{"formula": "KHC2O4", "sg": "P21/c", "case": "(11-2) surface, ending in O over K", "xc": "r²SCAN+rVV10", "specific surface energy [J/m^2]": 0.21}